DFT results

NaAgC2 in P4/mmm | r²SCAN | effective mass of holes in the a–b plane: 0.82 m₀ | m_h* along c: 1.2 m₀
telluronevskite (Bi3TeSe2) | r2SCAN+rVV10 | mean Bader effective charge Q_B of Bi: 0.68 e | mean Bader effective charge Q_B of Te: -0.68 e | mean Bader effective charge Q_B of Se: -0.68 e